Calculated properties

Compound; Symmetry; Case; Functional; Remark; Result
Ti6Si2B; P-62m; -; r2SCAN; -; "bare Drude plasma energy 2.98 eV; smallest principal value of unscreened ħω_p 1.85 eV; lowest plasmon energy 18.58 eV; localised surface plasmon Q factor (−ε_1/ε_2) for 633 nm light 0.33; total solar absorptance of an opaque surface 45 %; visible transmittance T_vis at a film thickness of 10 nm 34 %"
CV3; Cmcm, no. 63; Si substitutional on C (Si_C), sublattice concentration 1/6; HSE06; -; D(E) averaged from about 0.4 eV below to about 0.4 eV above E_F 0.381 states/eV per atom
PtSiZr; Pnma, no. 62; -; HSE06+SOC; -; "thermoelectric power of the undoped crystal at 300 K with density-of-states scattering -27 uV/K; thermoelectric power of the undoped crystal at 600 K with density-of-states scattering -46 uV/K; thermoelectric power of the undoped crystal at 900 K with density-of-states scattering -48 uV/K"
Ga2SiY2; C2/m, no. 12; -; r2SCAN; metallic, and in good metals electrons carry most of the heat; "B/G ratio 1.61; speed of longitudinal sound waves 5.27 km s⁻¹; transverse wave speed c_T 3.07 km s⁻¹; mean sound speed 3.41 km s⁻¹; Debye temperature θ_D 366 K; minimum lattice thermal conductivity 0.83 W m⁻¹ K⁻¹"
monoclinic ZrO2; P21/c; Cl on O's site next to Y on Zr's site; PBE0; -; "pairing energy for (Cl_O-Y_Zr)^× from Cl_O^• + Y_Zr′ (positive means attraction) 0.49 eV; pairing energy for (Cl_O-Y_Zr)′ from Cl_O^× + Y_Zr′ (positive means attraction) 0.41 eV"
Ga4InP5; I-4m2, no. 119; -; PET-OMat-S+D3(BJ) (machine-learned potential); -; "Voigt–Reuss–Hill shear modulus 43.47 GPa; E_Hill 109.7 GPa; elastic modulus C11 143.4 GPa; elastic modulus C12 28.68 GPa; elastic modulus C13 57.70 GPa; elastic modulus C33 117.8 GPa"
(101)-oriented BaCo4P4Y surface; P4/mmm, no. 123; 3.5 Å thick film; PBEsol+SOC; -; electron work function 4.47 eV
BaO12Ti6; C2/m, no. 12; -; r2SCAN+U shifted to the HSE06 gap; -; "theoretical absorption onset energy minus bandgap 0.03 eV; direct absorption edge (α = 10 μm⁻¹) 1.34 eV; maximum theoretical PV efficiency for a 0.5-micrometer-thick absorber (direct absorption only) 30.6 %"
Al2CaZn9; I4_1/amd, no. 141; -; r2SCAN; -; "bare Drude plasma energy 4.49 eV; smallest principal value of unscreened ħω_p 3.99 eV; lowest plasmon energy 12.85 eV; localised surface plasmon Q factor (−ε_1/ε_2) for 633 nm light 0.50; total solar absorptance of an opaque surface 26 %; visible transmittance T_vis at a film thickness of 10 nm 10 %"
AuSnSrZn2; I4mm, no. 107; -; r2SCAN; -; "imaginary dielectric function ε_2 (interband only) at 3 eV 12; imaginary dielectric function ε_2 (interband only) at 5 eV 4.9"
NiU6; I4/mcm, no. 140; -; r2SCAN; -; total spin mag. moment incl. SO coupling 1.52 μB per formula unit
BeCdP4Si2; I-4, no. 82; at T = 300 K; r2SCAN; -; "κ_lat 20 W m⁻¹ K⁻¹; phonon thermal conductivity of the isotopically pure crystal 21 W m⁻¹ K⁻¹; lattice contribution to the thermal conductivity with 100 nm grains 7.8 W m⁻¹ K⁻¹; thermal diffusivity of the lattice 11 mm²/s; C_V per unit volume 1.78 MJ/(m³ K); mode-heat-capacity-weighted average anharmonic linewidth as a percentage of frequency 0.43"
OPYZn; R-3m, no. 166; Y vacancy (VY), growth conditions most conducive to defect formation; r2SCAN with HSE06 band edges; -; formation energy for E_F in the middle of the band gap 1.20 eV
(10-12)-oriented Ca2O3Sr surface; P-3m1, no. 164; -; r2SCAN+rVV10; -; E_surf 0.83 J/m²
alpha-LaS2; P21/c; -; r2SCAN; -; "C11 143 GPa; C12 54.6 GPa; C13 43.6 GPa; C22 118 GPa; C23 44.0 GPa; C33 122 GPa"
LaZn4Ga3; P4/mmm; -; r2SCAN; -; "bare Drude plasma energy 5.39 eV; smallest principal value of unscreened ħω_p 4.21 eV; lowest plasmon energy 13.30 eV; total solar absorptance of an opaque surface 39 %; visible transmittance T_vis at a film thickness of 10 nm 16 %; spectral width of the hyperbolic regime 0.00 eV"
CoHf3Pd2Zn3; P-62m, no. 189; -; r2SCAN; -; ρ × λ (worst axis) 51.0 ×10⁻¹⁶ Ω m²
Ni3Mn2Sb(PO4)6; P1; -; r2SCAN+U; -; "magnitude of the Mn spin magnetic moment with spin-orbit coupling 3.62 μB; total spin mag. moment incl. SO coupling 13.00 μB per formula unit"
InLaS2; Amm2, no. 38; -; PET-OMAD-S (machine-learned potential); -; lowest ω_opt(Γ) (< 0 if imaginary) 22.89 1/cm
F2MnS2Sr2; P-4m2, no. 115; neutral Sr vacancy (VSr), simulation box of 28 atoms; PBEsol; -; "theoretical largest E_g near the Fermi energy 0.683 eV; theoretical electronic gap between occupied and empty levels 0.000 eV"
CsPbCrF6; Imma; -; r2SCAN+U; -; m_e* along a 0.78 m0
InS3Sb; Pnma, no. 62; Sb vacancy (VSb); r2SCAN+rVV10 with HSE06 band edges; further charges may be stable; emission FWHM at 300 K for electron capture in charge state -2 0.32 eV
CoO8V3; P1, no. 1; -; r2SCAN+U shifted to the HSE06 gap; -; "theoretical absorption onset energy minus bandgap 0.08 eV; direct absorption edge (α = 10 μm⁻¹) 2.60 eV; optical absorption coefficient for vertical transitions at a wavelength of 589 nm 0.00 per μm; maximum theoretical PV efficiency for a 0.5-micrometer-thick absorber (direct absorption only) 13.5 %"
Au6Ba2GeNi; R-3m, no. 166; -; r2SCAN; -; "bare Drude plasma energy 3.96 eV; smallest principal value of unscreened ħω_p 3.58 eV; lowest plasmon energy 9.72 eV; localised surface plasmon Q factor (−ε_1/ε_2) for 633 nm light 0.09; total solar absorptance of an opaque surface 47 %; visible transmittance T_vis at a film thickness of 10 nm 36 %"